Sc8CoGa3 (P63mc)
functional: DFT-r2SCAN
absolute value of eQV_zz/h at the gallium nucleus: 15.4 MHz
highest NQR transition frequency for Ga: 7.98 MHz